{"formula": "La3PSe6", "sg": "Cmc21", "xc": "r²SCAN", "r2SCAN gap without the coupling [eV]": 1.74}
{"formula": "GeKLiO3", "sg": "Cmcm", "xc": "r²SCAN", "r2SCAN gap without the coupling [eV]": 4.25}
{"formula": "BaBi2CaMg", "sg": "Cmc21", "xc": "r²SCAN", "r2SCAN gap without the coupling [eV]": 0.49}
{"formula": "scandium sesquioxide (Sc2O3)", "sg": "R-3c", "experiment": "Sc2O3 (Ia-3): band gap = 6.0 eV (approximate)", "xc": "r²SCAN", "r2SCAN gap without the coupling [eV]": 4.75}
{"formula": "C12H11IO", "sg": "P-1", "xc": "r²SCAN", "r2SCAN gap without the coupling [eV]": 3.76}
{"formula": "CeS5Y2", "sg": "Cmcm", "xc": "r²SCAN", "r2SCAN gap without the coupling [eV]": 0.99}
{"formula": "Bi3Ca5H", "sg": "P63/mcm", "xc": "r²SCAN", "r2SCAN gap without the coupling [eV]": 0.17}
{"formula": "P3Re", "sg": "Pnma", "xc": "r²SCAN", "r2SCAN gap without the coupling [eV]": 0.24}
{"formula": "GaGeAt", "sg": "Cmcm", "xc": "r²SCAN", "r2SCAN gap without the coupling [eV]": 0.08}
{"formula": "NaAg2SbCl6", "sg": "R3", "xc": "r²SCAN", "r2SCAN gap without the coupling [eV]": 3.29}
{"formula": "BrI3Pb3S", "sg": "P21/m", "xc": "r²SCAN", "r2SCAN gap without the coupling [eV]": 2.25}
{"formula": "As3Ba2Ta", "sg": "Cmce", "xc": "r²SCAN", "r2SCAN gap without the coupling [eV]": 0.43}
{"formula": "anti-Ruddlesden–Popper Ba4As2O", "sg": "I4/mmm", "xc": "r²SCAN", "r2SCAN gap without the coupling [eV]": 0.97}
{"formula": "Br6MgPb2", "sg": "C2/m", "xc": "r²SCAN", "r2SCAN gap without the coupling [eV]": 3.38}
{"formula": "LaO12Y7", "sg": "C2/c", "xc": "r²SCAN", "r2SCAN gap without the coupling [eV]": 4.61}
{"formula": "Al3H12La", "sg": "R-3m", "xc": "r²SCAN", "r2SCAN gap without the coupling [eV]": 3.83}
{"formula": "Ca5Ge2N6", "sg": "C2/m", "xc": "r²SCAN", "r2SCAN gap without the coupling [eV]": 2.73}
{"formula": "C19H13N5O2", "sg": "Cc", "xc": "r²SCAN", "r2SCAN gap without the coupling [eV]": 3.65}
{"formula": "CsI6K5", "sg": "C2/m", "xc": "r²SCAN", "r2SCAN gap without the coupling [eV]": 4.59}
{"formula": "Cs2H6N3Na", "sg": "P42/m", "xc": "r²SCAN", "r2SCAN gap without the coupling [eV]": 2.21}
{"formula": "C18H10F12I2N2", "sg": "P-1", "xc": "r²SCAN", "r2SCAN gap without the coupling [eV]": 2.84}
{"formula": "Cu3RbS2", "sg": "C2/m", "xc": "r²SCAN", "r2SCAN gap without the coupling [eV]": 0.79}
{"formula": "O8P2SnTl2", "sg": "P-3", "xc": "r²SCAN", "r2SCAN gap without the coupling [eV]": 4.18}
{"formula": "AcK2N4Re", "sg": "I-4", "xc": "r²SCAN", "r2SCAN gap without the coupling [eV]": 2.13}